First-principles data

| Formula | Symmetry | Theory | Result |
|---|---|---|---|
| Cu$_6$SnWSe$_4$S$_4$ | #44 | DFT (PBEsol) | mean atomic volume 20.5 Å3/atom |
| WIr on Ge(111) | - | r2SCAN meta-GGA | specific interfacial energy 0.83 J/m^2 |
| In3PO4 | P63 | r2SCAN meta-GGA | most intense Raman peak 60 cm^-1; percentage of the total Raman spectral area in the strongest line 38; scattering efficiency of the strongest Raman line 7000 ×10⁻⁹ per cm per sr; differential Raman cross section per unit volume summed over all lines 19000 ×10⁻⁹ per cm per sr; average electronic dielectric constant 6.75 |
| MoRu$_{10}$Co | #148 | vdW-DF-cx | density of states N(E) averaged over approximately E$_F$ ± 0.4 eV 1.126 states/eV per atom |